Calculated properties

| Crystal | Space group | Method | Interlayer sliding barrier [meV Å⁻²] | Sliding energy barrier (higher value if there are two interlayer gaps) [meV Å⁻²] |
|---|---|---|---|---|
| 2H-tin disulfide | - | r2SCAN+D4 | 1.50 | 1.50 |
| Ta2Te | P4/nmm, #129 | r2SCAN+rVV10 | 3.70 | 3.70 |